First-principles data

[HSE] Sr2Cu2HfSe5 (space group No. 12): electron effective mass = 0.40 m_e
[HSE] CsAsCl4 (space group Pbcm): theoretical least direct gap = 4.30 eV
[HSE] Li4Sr3Ge2N6 (space group No. 12): theoretical band gap = 3.4 eV
[r²SCAN] Ga2Se2S (space group No. 9): bulk modulus = 34 GPa
[r²SCAN] SrMg9Pt2 (space group No. 141): nearest neighbours (Mg–Pt) = 2.79 Å, nearest neighbours (Mg–Mg) = 2.88 Å, nearest neighbours (Sr–Mg) = 3.69 Å
[r²SCAN] Ni2Ga3 (space group P-3m1): bulk modulus = 144 GPa
[r²SCAN] CaY3Ag4 (space group No. 123): permittivity at 633 nm (ε1) = -3.0, permittivity at 633 nm (ε2) = 4.4
[r2SCAN+rVV10] BaAcAlS4 (space group No. 11): mean Bader charge (Ba) = 1.54 e, mean Bader charge (Al) = 2.34 e, mean Bader charge (Ac) = 2.09 e, mean Bader charge (S) = -1.49 e
[r2SCAN, for the best-conducting or the mean polarisation] Li2Ba2GeSbS2 (space group No. 115) (remark: above a zero of ε1 at 2.92 eV that is too damped to count): energy of the lowest plasmon for the best-conducting or the mean polarisation = 11.71 eV
[r2SCAN+rVV10] Sr3La3YTe8 (space group No. 166): reflectance (450 nm) = 30 %, reflectance (550 nm) = 20 %, reflectance (633 nm) = 15 %, reflectance (650 nm) = 14 %
[r2SCAN+rVV10] cubic BaSe(100) on top of trigonal Si3N4(10-10): work of separation = 1.58 J/m², shortest distance across = 2.23 Å, interface dipole = -0.94 eV
[r²SCAN] RbPu(SO4)2 (space group No. 13): magnetic moment = 0.0 μB/atom